Computed values

- charge-neutral OV centre in cubic (3C) SiC subjected to (+0.15, +0.15, −2)% strain: ΔSCF r²SCAN zero-phonon line 1.121 eV
- OV⁰ in 3C-SiC with cap Ge+Ge+Ge at (+2, +2, −1)% strain: VASP (PBE, k-mesh) zero-phonon line 0.8661 eV, Huang-Rhys factor S 0.845, Stark dipole along z -0.819 D